At the r2SCAN level, Cs₄Se₂TeS₃ (P1) shows a cell volume of 385.3 Å³ and a number of formula units Z of 1.

At the PBEsol level, CuAu-type InGaP₂ shows a conventional cell volume (4 atoms) of 90.39 Å³.

According to PET-MAD-S 1.6 (machine-learned potential), Pd₂Te₃ (R3̄c) has a cell volume V (hexagonal axes) of 741.8 Å³ and a number of atoms in the cell of 30.

At the HSE06 level, NbAu2 (I4/mmm) shows a volume of the unit cell of 104.2 Å³ and a number of formula units Z of 2.

At the LDA+SOC level, Al₂AsBi (P3m1) shows a cell volume V (Z = 1) of 105.8 Å³.

According to PET-OMat-S (machine-learned potential), RuIr₄Co₃ (P4/mmm) has a conventional cell volume of 104.3 Å³, a number of atoms in the cell of 8 and a volume per atom of 13.04 Å³.

At the r2SCAN level, Co₂GaAl (Fm3̄m) shows a cell volume of 184.2 Å³, a number of formula units Z of 4 and a volume per atom of 11.51 Å³.

At the PET-MAD-S 1.6 (machine-learned potential) level, double perovskite tricalcium tungstate shows a conventional cell volume of 256.6 Å³, a number of atoms in the cell of 20 and a volume per atom of 12.83 Å³.

At the PBEsol level, Mn₂Fe₃GaS₈ (R3̄m) shows a volume of the conventional unit cell (hexagonal axes, 42 atoms) of 661.6 Å³.

At the PBEsol level, K2NiF4-type dicalcium germanate shows a volume of the conventional unit cell of 162.8 Å³ and a number of atoms in the cell of 14.

According to PBEsol, Cs4SnPb3Br12 (Im-3m) has a unit cell volume of 1598 Å³ and a number of formula units Z of 2.

At the MACE-MPA-0 (machine-learned potential) level, V₄MoN₅ (R3̄m) shows a cell volume (hexagonal axes, Z = 3) of 267.2 Å³.